Simulation summary

[DFT-r2SCAN] BaO (space group F-43m): unit cell volume = 208.0 Å³, number of atoms in the cell = 8
[PET-OMat-S (machine-learned potential)] ZrC12 (space group Fm-3m): volume of the unit cell (52 atoms) = 377.1 Å³
[PET-OMat-S (machine-learned potential)] CoNi5Al (space group I4mm): cell volume V = 156.1 Å³, number of atoms in the cell = 14
[DFT-PBEsol] zinc-blende BeS: conventional cell volume = 113.6 Å³, number of formula units Z = 4
[DFT-r2SCAN] SrCe2O2 (space group I4/mmm): cell volume = 317.2 Å³, number of atoms in the cell = 10
[DFT-PBEsol] Cd2OSe (space group P4/nmm): cell volume = 147.0 Å³, number of atoms in the cell = 8, volume per atom = 18.38 Å³
[AM05] NbW (space group Pm-3m): unit cell volume = 32.75 Å³, number of formula units Z = 1
[r²SCANh] LaNbAl4 (space group F-43m): cell volume = 456.4 Å³, number of atoms in the cell = 24
[PBE+U] HgMnHfF7 (space group Cmcm): volume of the unit cell (Z = 4) = 608.8 Å³, volume per atom = 15.22 Å³
[DFT-r2SCAN] Y3MgCo (space group P-1): conventional cell volume (10 atoms) = 265.5 Å³
[DFT-r2SCAN] CuZnInSb2 (space group Pmmm): volume of the conventional unit cell (5 atoms) = 114.4 Å³
[OFR2] Ba2Cu2PAs (space group P-6m2): volume of the conventional unit cell = 141.0 Å³, number of formula units Z = 1
[DFT-r2SCAN] La3Zn2 (space group I4/mmm): unit-cell volume (10 atoms) = 287.6 Å³
[DFT-r2SCAN] Ra3PbO (space group Pm-3m): unit-cell volume = 182.9 Å³, number of atoms in the cell = 5
[DFT (LDA)] Nb2TaMo (space group C2/m): cell volume = 132.7 Å³, number of atoms in the cell = 8
[PET-MAD-S 1.6+D3(BJ) (machine-learned potential)] layered LiRhO2: cell volume V (hexagonal axes, Z = 3) = 109.9 Å³
[WC] YAuO2 (space group R-3m): unit cell volume (hexagonal axes, Z = 3) = 194.6 Å³
[r²SCAN+rVV10] Y8PtGe3Te4 (space group R-3m): unit cell volume (hexagonal axes, 48 atoms) = 1305 Å³, volume per atom = 27.19 Å³
[vdW-DF2] RuCo3Al4 (space group P4/mmm): unit cell volume = 103.6 Å³, number of formula units Z = 1, volume per atom = 12.94 Å³
[optB88-vdW] Ga2PN (space group P-4m2): volume of the unit cell = 65.21 Å³, number of formula units Z = 1, volume per atom = 16.30 Å³
[DFT (LDA)] Pt (space group Fm-3m): unit-cell volume (4 atoms) = 58.90 Å³
[DFT-PBEsol] Au6Mg5Cu3 (space group Amm2): unit-cell volume = 455.1 Å³, number of atoms in the cell = 28
[DFT-PBEsol] wurtzite AlP (space group P6_3mc): unit cell volume (Z = 2) = 81.87 Å³
[PET-MAD-S 1.6 (machine-learned potential)] InGaAu2S6 (space group P1): conventional cell volume = 229.1 Å³, number of formula units Z = 1
[DFT-PBEsol] VNb5Sn2 (space group P-4m2): volume of the unit cell (8 atoms) = 141.2 Å³
[DFT-r2SCAN] Y4Cu3Ge5 (space group P-6m2): cell volume V (Z = 1) = 236.2 Å³
[vdW-DF3-opt2] InSi2SCl (space group P3m1): volume of the unit cell = 122.8 Å³, number of atoms in the cell = 5
[PET-OMat-S (machine-learned potential)] CdZnS2 (space group R3m): cell volume (hexagonal axes, 12 atoms) = 277.1 Å³
[DFT-r2SCAN] Li4ScZn12Al12 (space group I-43m): cell volume V (Z = 2) = 890.9 Å³
[r²SCAN+rVV10] MgSnAsP (space group Cc): conventional cell volume = 416.6 Å³, number of atoms in the cell = 16, volume per atom = 26.04 Å³
[DFT-r2SCAN] Ho2CrS4 (space group Pca2_1): volume of the conventional unit cell (56 atoms) = 1175 Å³
[r²SCAN+rVV10] Bi23MoAs8Te24 (space group P1): conventional cell volume (56 atoms) = 1864 Å³, volume per atom = 33.29 Å³